Calculated properties

According to r²SCAN+rVV10, Ba6In2NF in Fm-3m has a bulk modulus K of 31 GPa. At the r2SCAN level, LaPdAuGa2 in P4/nmm shows a bulk modulus K of 104 GPa. At the r2SCAN level, CsMg2P3O10 in Pbcn shows a bulk modulus K of 55 GPa. According to r²SCAN+U, cubic perovskite RbCoF3 has a bulk modulus K of 81 GPa. In experiments on it, the bulk modulus is 80.13 GPa (perovskite (cubic), 295 K, adiabatic, ultrasonic pulse). At the PBEsol level, NaLiZnPbSe4 in Pc shows a bulk modulus K of 30 GPa. According to r²SCAN+U, LiCrMo2O8 in P-1 has a bulk modulus K of 62 GPa. At the PET-OMAD-S (machine-learned potential) level, RhAgAuZn3 in I4/mmm shows a bulk modulus K of 134 GPa. At the MACE-MPA-0 (machine-learned potential) level, In2FeCo9N3 in P-3m1 shows a bulk modulus K of 202 GPa. According to LDA, CaSiF6 in Fm-3m has a bulk modulus K of 78 GPa. According to r2SCAN, YMg3Au4 in P4/mmm has a bulk modulus K of 90 GPa. According to r2SCAN, BaMgGa in P4/nmm has a bulk modulus K of 27 GPa. According to r2SCAN, Ti3AgZn4 in Pmmm has a bulk modulus K of 111 GPa. According to r²SCAN+rVV10, Sn5Se4 in P2_1/c has a bulk modulus K of 28 GPa. According to r2SCAN, LaMg5Ag2 in Immm has a bulk modulus K of 49 GPa. According to r2SCAN, Y3Mg3PtCuAg in P-6 has a bulk modulus K of 68 GPa. According to PBEsol, Ca3GeSe4 in P4/mmm has a bulk modulus K of 55 GPa.